Computed values

r2SCAN+U run on ZnSnF6 in R-3 finished: volume of the unit cell (hexagonal axes, Z = 3) = 318.5 Å³, volume per atom = 13.27 Å³
DFT (r2SCAN) run on zinc-blende AlN finished: volume of the unit cell (Z = 4) = 83.45 Å³, volume per atom = 10.43 Å³
r2SCAN+U run on Ba4Fe4O11 in Amm2 finished: volume of the unit cell (Z = 2) = 541.5 Å³, volume per atom = 14.25 Å³
DFT (r2SCAN) run on LaFe2Ge in P63/mmc finished: volume of the unit cell = 158.0 Å³, number of formula units Z = 2
DFT-PBE run on AuSn2 in I4/mmm finished: volume of the unit cell = 145.7 Å³, number of formula units Z = 2, volume per atom = 24.29 Å³
PET-OMat-S (machine-learned potential) run on Au3Ga2B in Pmm2 finished: volume of the unit cell (Z = 1) = 102.4 Å³
HSE03 run on Fe9AlGa2 in P-3m1 finished: volume of the unit cell (Z = 1) = 155.6 Å³
r2SCAN+D4 run on Al3GaP2As2 in P-1 finished: volume of the unit cell = 352.2 Å³, number of atoms in the cell = 16
DFT-PBEsol run on Mg3ZnSn2Si2O12 in P1 finished: volume of the unit cell = 224.0 Å³, number of atoms in the cell = 20
DFT-PBE run on Hg2SSe in P3m1 finished: volume of the unit cell = 231.2 Å³, number of formula units Z = 2, volume per atom = 28.89 Å³
DFT (r2SCAN) run on Cu2MnS3 in Fdd2 finished: volume of the unit cell (Z = 16) = 1748 Å³
DFT (r2SCAN) run on Eu4Sb2O in I4/mmm finished: volume of the unit cell = 399.4 Å³, number of formula units Z = 2
DFT (r2SCAN) run on Co3RhGe4 in R3 finished: volume of the unit cell (hexagonal axes) = 305.0 Å³, number of formula units Z = 3
DFT (r2SCAN) run on Y3Zr2In3 in P63/mcm finished: volume of the unit cell = 424.3 Å³, number of atoms in the cell = 16
PET-OMAD-S (machine-learned potential) run on InGa2P3 in P3m1 finished: volume of the unit cell (6 atoms) = 131.1 Å³, volume per atom = 21.85 Å³
rVV10 run on SnO in Pnma finished: volume of the unit cell = 158.4 Å³, number of atoms in the cell = 8, volume per atom = 19.80 Å³